DFT results

We ran DFT-r2SCAN on the strontium magnesium manganese selenide SrMg2MnSe4 in Cmcm, orthorhombic (remark: has imaginary modes; without LO-TO splitting) and found that its top optical phonon is 276 cm⁻¹.

When Tl2SeHCl in P21/m, monoclinic is calculated with r2SCAN+rVV10, the electron density of states mass is 0.48 m_e, the effective density of conduction states at 300 K is 8.3e+18 per cm³, the distance to the next conduction band is 0.63 eV, the hole mass is 0.55 m_e, the hole density of states mass is 1.0 m_e and the effective density of valence states at 300 K is 2.5e+19 per cm³.

When C21H15BrO in Cc, monoclinic is calculated with r2SCAN+rVV10, the distance to the next valence band is 0.00 eV.

When ordered In0.25Ga0.75As in Pm-3m, cubic is calculated with MACE-MPA-0 (machine-learned potential), the volume is 20 Å³ per atom.

We ran DFT-PBEsol on the barium iron iridium arsenide Ba2Fe3IrAs4 in C222, orthorhombic and found that its bulk modulus is 88 GPa.

When ordered Hf0.25Zr0.75O2 in P-1, triclinic is calculated with DFT-r2SCAN, the rms displacement along one axis (O, 0 K) is 5.3 pm, the rms displacement along one axis (O, 300 K) is 7.2 pm, the rms displacement along one axis (Zr, 0 K) is 3.1 pm, the rms displacement along one axis (Zr, 300 K) is 5.3 pm, the rms displacement along one axis (Hf, 0 K) is 2.6 pm and the rms displacement along one axis (Hf, 300 K) is 5.2 pm.

We ran DFT-HSE06 on Bi2Ge3Se6 in R-3m, rhombohedral and found that its calculated band gap is 0.5 eV.

When La3ScAu2 in Ibam is calculated with DFT-r2SCAN, the resistivity times mean free path along worst axis is 27.1 ×10⁻¹⁶ Ω m².

We ran DFT-HSE06 on the strontium bismuth oxide Sr5Bi2O2 in Ima2, orthorhombic and found that its calculated band gap is 1.6 eV.

We ran DFT-PBEsol on a (110) film of TaNbVW (about 11 Å thick, with Mo for the outermost Nb) and found that its calculated band gap is 0.0 eV.

When Mn2BaAsP in I4mm, tetragonal is calculated with r2SCAN shifted to the HSE06 gap, the calculated onset above band gap is 0.17 eV, the onset of direct absorption at 10 per μm is 1.91 eV, the direct absorption at 589 nm is 18 per μm and the efficiency of an ideal solar cell 0.5 μm thick by direct absorption is 27.0 %.

We ran r2SCAN+rVV10 on Fm-3m Ca(100) on I4/mmm Gd2BiO2(001) and found that its work of separation is 2.57 J/m², its shortest distance across is 3.17 Å and its contact potential is -2.49 eV.

We ran r2SCAN+rVV10 on the potassium yttrium uranium sulfide K4YU3S8 in R-3m, rhombohedral and found that its sizes of spin moments (with spin-orbit coupling, U) is 2.37 μB and its net spin moment (with spin-orbit coupling) is 8.66 μB per formula unit.

When CuZnCr4Se8 in F-43m (at 600 K) is calculated with DFT-r2SCAN, the frequency below which heat is carried in 100 nm grains (50%) is 58 cm-1 and the frequency below which heat is carried in 100 nm grains (90%) is 125 cm-1.

We ran DFT (LDA) on intermetallic Nb5Ni2 in I4/mmm, tetragonal and found that its calculated band gap is 0.0 eV.

We ran DFT-HSE06 on Y 3d5/2 in intermetallic YTi2Al20 in Fd-3m, cubic and found that its binding energy from the Fermi level is 155.53 eV.

We ran PBEsol+D3(BJ) on ordered Cd0.5Hg0.5SnSe in Pccm, orthorhombic (1 + 1 superlattice) and found that its reflectance at 589 nm is 57.97 %, its extinction coefficient at 589 nm is 3.592, its refractive index at 193 nm is 0.908 and its extinction coefficient at 193 nm is 1.548.

When intermetallic NaSrZnBi in F-43m, cubic is calculated with WC (remark: doubtful: the gap is so narrow that the bands may be inverted), the mean electron mass is 0.19 electron masses.

We ran r2SCAN+rVV10 on C10H5FO3 in P-1, triclinic and found that its hole mass (at 18° from the normal to the ac plane) is 6.4 m_e, its hole mass (at 29° from [10−1]) is 12 m_e and its hole mass (at 8° from [101]) is 24 m_e.

We ran DFT-HSE06 on the cadmium thorium telluride CdTh4Te3 in Im-3m, cubic and found that its calculated band gap is 0.0 eV.

When BaGa2 in I41/amd is calculated with DFT-PBEsol (remark: doubtful: the cell is unstable against strain in DFT), the elastic constant C11 is 32.41 GPa, the elastic constant C12 is 60.12 GPa, the elastic constant C13 is 22.18 GPa, the elastic constant C33 is 85.24 GPa and the elastic constant C44 is 17.50 GPa.

When Bi12WMo3Te2O36 in P1 is calculated with DFT-HSE06, the calculated band gap is 3.1 eV.

When an oxygen monovacancy (V_O) in RhSr2SbO6 in P21/c, monoclinic (site 4e at 0.25 0.72 0.46) is calculated with r2SCAN with HSE06 band edges (remark: further charges may be stable), the emission width at 300 K (hole capture at charge -1) is 0.32 eV.

When Zr4CN in I41md, tetragonal is calculated with DFT-r2SCAN, the shear modulus is 95 GPa and the Young's modulus is 240 GPa.